Within HSE06, a $\mathrm{N_{O}}$ center in wolframite-type GaTaO$_4$ (Wyckoff position 4g (0.27, 0.39, 0.42)) is found to have an emission linewidth at room temperature for electron capture by the 0 charge state of 0.72 eV.

A $\mathrm{V_{Sr}}$ center in cubic perovskite SrSiO$_3$ was studied in r2SCAN with HSE06 band edges, where its emission linewidth at room temperature for electron capture by the -1 charge state equals 0.73 eV.

Ni on Ge's site in Ge3N4 [P31c] (site 6c at 0.08 0.51 0) was studied in r2SCAN with HSE06 band edges (remark: further charges may be stable), where its emission linewidth at room temperature for electron capture by the 0 charge state equals 0.48 eV.

A $\mathrm{Cu_{Zr}}$ center in polar orthorhombic ZrO$_2$ was studied in r2SCAN with HSE06 band edges (remark: further charges may be stable), where its emission linewidth at room temperature for electron capture by the -1 charge state equals 0.55 eV.

A $\mathrm{Cl_{O}}$ center in ordered Ga$_{0.5}$Al$_{1.5}$O$_3$ [R$\bar{3}$] (18f site, fractional coordinates 0.0, 0.31, 0.13) was studied in r2SCAN with HSE06 band edges, where its PL FWHM (300 K, hole capture, initial charge 0) equals 0.89 eV.

Ca vacancy in wollastonite (CaSiO3) [P-1] (site 2i at 0.03 0.25 0.01) was studied in r2SCAN with HSE06 band edges, where its emission linewidth at room temperature for electron capture by the -1 charge state equals 0.74 eV.

Within r2SCAN with HSE06 band edges, a $\mathrm{Ce_{Ba}}$ center in BaSiN$_2$ [Cmce] is found to have a PL FWHM (300 K, hole capture, initial charge 0) of 0.46 eV.

Within r2SCAN with HSE06 band edges, a $\mathrm{Mg_{Ga}}$ center in Na$_8$Ga$_2$O$_7$ [P2$_1$/c] (reduced coordinates (0.19, 0.72, 0.15), position 4e) (remark: further charges may be stable) is found to have an emission linewidth at room temperature for electron capture by the 0 charge state of 0.60 eV.